Simulation summary

Compound & Symmetry & System & Functional & Remark & Surface energy σ [J/m2] \\
\hline
tetragonal Ti$_{2}$Ga$_{3}$(100) surface & P4/m & 9.3 Å film & HSE06 & doubtful: it includes the strain energy of another functional's geometry & 1.72 \\
orthorhombic VSi$_{2}$(012) surface & F222 & - & r²SCAN & - & 2.13 \\
tetragonal SrSc$_{4}$Ni$_{5}$(110) surface & P4/mmm & 4.5 Å film & PBEsol & - & 1.12 \\
InF3 & R-3c & (11-23) surface & r²SCAN & - & 0.65 \\
monoclinic CrRh$_{2}$Se$_{4}$(20-1) surface & C2/m & Se-terminated, with Rh, Se and Cr beneath & r²SCAN & - & 0.40 \\
monoclinic NaH$_{3}$Se$_{2}$O$_{6}$(101) surface & P2$_{1}$/c & - & r2SCAN+rVV10 & - & 0.27 \\
cubic SrIrSi(001) surface & P2$_{1}$3 & 9.7 Å film & LDA & doubtful: it includes the strain energy of another functional's geometry & 1.28 \\
rhombohedral PbSnTe$_{2}$(0001) surface & R-3m & terminated by a half-occupied layer of Pb, with Te beneath & r2SCAN+rVV10 & - & 0.47 \\
trigonal MnTe$_{2}$(0001) surface & P-3m1 & - & r²SCAN & - & 0.09 \\
orthorhombic HgZn$_{2}$O$_{3}$(031) surface & Fdd2 & - & r²SCAN & - & 0.85 \\
monoclinic Pt$_{2}$Ni$_{5}$Ga$_{2}$(100) surface & C2/m & 10.5 Å film & OFR2 & doubtful: it includes the strain energy of another functional's geometry & 2.20 \\
C14 Laves phase ErOs$_{2}$(10-10) surface & - & Er$_{2}$Os-terminated, with 2 Os beneath & r²SCAN & - & 2.39 \\
tetragonal In$_{2}$BiP(110) surface & I-42d & - & r2SCAN+rVV10 & - & 0.57 \\
orthorhombic MgZn$_{3}$As$_{3}$(100) surface & Imm2 & - & r²SCAN & - & 0.48 \\
cubic Nb$_{3}$Re$_{2}$C(221) surface & P4$_{1}$32 & - & r²SCAN & - & 2.73 \\
orthorhombic Rb$_{2}$ZnSnO$_{4}$(012) surface & Pca2$_{1}$ & - & r²SCAN & - & 0.54 \\